Cu₂HgSiTe₂Se₂ [Fmm2] by r2SCAN+rVV10 -> atomic volume 24.9 Å³ per atom